DFT (r2SCAN) predicts that Fe2 V4 Zr3 (P-1, #2) has a conventional cell volume of 288.2 Å³ and a number of atoms in the cell of 18. PET-OMat-S (machine-learned potential) gives TiMoRu3Ni3 (P4mm) a unit cell volume (8 atoms) of 104.8 Å³ and a volume per atom of 13.10 Å³. DFT-PBEsol gives Al4 Sc5 (P6₃/mcm, #193) a volume of the conventional unit cell of 357.8 Å³, a number of formula units Z of 2 and a volume per atom of 19.88 Å³. DFT (r2SCAN) predicts that Ge1 O8 Ti3 (P2/m, #10) has a volume of the unit cell (12 atoms) of 122.3 Å³. revPBE predicts that Al1 As2 In2 Sb1 (P3m1, #156) has a unit cell volume (6 atoms) of 184.2 Å³ and a volume per atom of 30.71 Å³. PET-OMAD-S (machine-learned potential) predicts that Al1 P1 S1 Zn1 (R3m, #160) has a unit-cell volume (hexagonal axes, 12 atoms) of 237.9 Å³ and a volume per atom of 19.83 Å³. DFT (r2SCAN) predicts that Al4 Hf3 Zr5 (Cm, #8) has a unit cell volume of 498.9 Å³ and a number of atoms in the cell of 24. DFT-PBEsol predicts that O3 Sr1 Ti1 (P4mm, #99) has a cell volume (5 atoms) of 59.19 Å³. rev-vdW-DF2 predicts that Al4 C2 Ge1 (R3m, #160) has a conventional cell volume (hexagonal axes) of 305.4 Å³ and a number of formula units Z of 3. vdW-DF2 predicts that Al1 Au1 Te2 (I-42d, #122) has a volume of the unit cell of 539.7 Å³, a number of formula units Z of 4 and a volume per atom of 33.73 Å³. DFT (r2SCAN) gives C1 N2 Zn1 (R-3m, #166) a cell volume (hexagonal axes) of 127.1 Å³, a number of formula units Z of 3 and a volume per atom of 10.59 Å³. DFT-PBEsol gives Cr1 Rh1 V4 (P2/m, #10) a unit cell volume of 75.96 Å³ and a number of atoms in the cell of 6. r2SCAN+rVV10 gives Ge4 Y2 Zr3 (Pnma, #62) a conventional cell volume of 750.6 Å³, a number of atoms in the cell of 36 and a volume per atom of 20.85 Å³. DFT (r2SCAN) predicts that Mg5NiO6 (C2/m) has a cell volume V of 221.5 Å³ and a number of formula units Z of 2. PET-OMAD-S+D3(BJ) (machine-learned potential) gives S1 Se3 Sr4 (Pm-3m, #221) a cell volume V (8 atoms) of 222.8 Å³. rev-vdW-DF2 predicts that Ag1 As1 Se2 (R-3m, #166) has a cell volume V (hexagonal axes, Z = 3) of 256.9 Å³.